Computed values

r2SCAN run on CaGe₄O₉ (space group C2) finished: average Bader charge of Ca = 1.70 e, average Bader charge of Ge = 2.53 e, average Bader charge of O = -1.31 e
r2SCAN run on La₂RhAu₃Sn₄ (space group P-4m2) finished: average Bader charge of La = 1.62 e, average Bader charge of Rh = -0.88 e, average Bader charge of Au = -1.14 e, average Bader charge of Sn = 0.27 e
r²SCAN+rVV10 run on K6H2I3Br (space group C2/m) finished: average Bader charge of K = 0.82 e, average Bader charge of H = -0.80 e, average Bader charge of I = -0.82 e, average Bader charge of Br = -0.84 e
r2SCAN run on La₂PdAuZn₄ (space group Amm2) finished: average Bader charge of La = 1.44 e, average Bader charge of Pd = -1.05 e, average Bader charge of Au = -1.23 e, average Bader charge of Zn = -0.15 e
r2SCAN run on Ba₂SrGe₆ (space group Immm) finished: average Bader charge of Ba = 1.33 e, average Bader charge of Sr = 1.38 e, average Bader charge of Ge = -0.67 e
r²SCAN+U run on CsLaCuF6 (space group Imma) finished: average Bader charge of Cs = 0.93 e, average Bader charge of La = 2.38 e, average Bader charge of Cu = 1.42 e, average Bader charge of F = -0.79 e
r2SCAN run on BiNb₂O₆ (space group C2/m) finished: average Bader charge of Bi = 2.02 e, average Bader charge of Nb = 2.68 e, average Bader charge of O = -1.23 e
r²SCAN+rVV10 run on CsSrAsCl6 (space group P312) finished: average Bader charge of Cs = 0.90 e, average Bader charge of Sr = 1.63 e, average Bader charge of As = 1.38 e, average Bader charge of Cl = -0.65 e
r2SCAN run on LaScPt₂Ga (space group I-4m2) finished: average Bader charge of La = 1.63 e, average Bader charge of Sc = 1.57 e, average Bader charge of Pt = -1.63 e, average Bader charge of Ga = 0.07 e
r²SCAN+rVV10 run on TlAuBr₆ (space group P-1) finished: average Bader charge of Tl = 1.10 e, average Bader charge of Au = 0.54 e, average Bader charge of Br = -0.27 e
r2SCAN run on MgGa₂TeS₆ (space group C2/c) finished: average Bader charge of Mg = 1.70 e, average Bader charge of Ga = 1.34 e, average Bader charge of Te = 1.33 e, average Bader charge of S = -0.95 e
r2SCAN run on K₅HF₄ (space group R-3m) finished: average Bader charge of K = 0.85 e, average Bader charge of H = -0.77 e, average Bader charge of F = -0.87 e
r2SCAN run on LiAg2AlF6 (space group Fm-3m) finished: average Bader charge of Li = 0.92 e, average Bader charge of Ag = 0.82 e, average Bader charge of Al = 2.64 e, average Bader charge of F = -0.87 e
r2SCAN run on Sc₆Ge₂BiTe₃ (space group C2/m) finished: average Bader charge of Sc = 1.59 e, average Bader charge of Ge = -1.99 e, average Bader charge of Bi = -1.53 e, average Bader charge of Te = -1.34 e
r²SCAN+rVV10 run on Gd₂GeAt₂ (space group P-3m1) finished: average Bader charge of Gd = 1.63 e, average Bader charge of Ge = -1.97 e, average Bader charge of At = -0.65 e
r2SCAN run on Sr3Mg4Ga4 (space group Immm) finished: average Bader charge of Sr = 1.32 e, average Bader charge of Mg = 1.19 e, average Bader charge of Ga = -2.18 e
r²SCAN+U+rVV10 run on K2Fe2O(C2O4)2Cl2·4H2O (space group Fdd2) finished: average Bader charge of K = 0.89 e, average Bader charge of Fe = 1.88 e, average Bader charge of H = 0.59 e, average Bader charge of C = 1.75 e, average Bader charge of O = -1.22 e, average Bader charge of Cl = -0.69 e
r2SCAN run on Ni₃InGe₂ (space group P6/mmm) finished: average Bader charge of Ni = -0.24 e, average Bader charge of In = 0.56 e, average Bader charge of Ge = 0.08 e
r2SCAN run on RuRh₂In₄ (space group I4/mmm) finished: average Bader charge of Ru = -0.68 e, average Bader charge of Rh = -0.76 e, average Bader charge of In = 0.55 e
r2SCAN run on ZrIn₃ (space group Pm-3m) finished: average Bader charge of Zr = 1.16 e, average Bader charge of In = -0.39 e
r2SCAN run on La₃Co₇Al₂ (space group R-3m) finished: average Bader charge of La = 1.18 e, average Bader charge of Co = -0.86 e, average Bader charge of Al = 1.23 e
r2SCAN run on Mg₅Cu₆Al (space group Immm) finished: average Bader charge of Mg = 1.56 e, average Bader charge of Cu = -1.51 e, average Bader charge of Al = 1.25 e
r2SCAN run on Sc₆Ir₂O (space group P2₁/c) finished: average Bader charge of Sc = 1.44 e, average Bader charge of Ir = -3.27 e, average Bader charge of O = -1.53 e
r2SCAN run on MnCuAu4 (space group C2/m) finished: average Bader charge of Mn = 1.06 e, average Bader charge of Cu = 0.36 e, average Bader charge of Au = -0.36 e
r2SCAN run on Sr₄AgIn (space group C2/c) finished: average Bader charge of Sr = 1.13 e, average Bader charge of Ag = -1.85 e, average Bader charge of In = -2.67 e
r2SCAN run on HfZn (space group Cmcm) finished: average Bader charge of Hf = 1.06 e, average Bader charge of Zn = -1.06 e
r2SCAN run on ZrNi₃ (space group R-3m) finished: average Bader charge of Zr = 1.61 e, average Bader charge of Ni = -0.54 e
r2SCAN run on V₁₂IrSn₃ (space group Pmmm) finished: average Bader charge of V = 0.51 e, average Bader charge of Ir = -2.38 e, average Bader charge of Sn = -1.24 e
r2SCAN run on Sr₂UN₃ (space group Fddd) finished: average Bader charge of Sr = 1.43 e, average Bader charge of U = 2.32 e, average Bader charge of N = -1.73 e
r²SCAN+U run on BaCuP₂O₇ (space group P-1) finished: average Bader charge of Ba = 1.71 e, average Bader charge of Cu = 1.33 e, average Bader charge of P = 3.86 e, average Bader charge of O = -1.54 e
r2SCAN run on Sc9Mg5Ni4 (space group P4/mmm) finished: average Bader charge of Sc = 1.24 e, average Bader charge of Ni = -2.78 e
r2SCAN run on NaCaGdF₆ (space group P3) finished: average Bader charge of Na = 0.91 e, average Bader charge of Ca = 1.70 e, average Bader charge of Gd = 2.34 e, average Bader charge of F = -0.82 e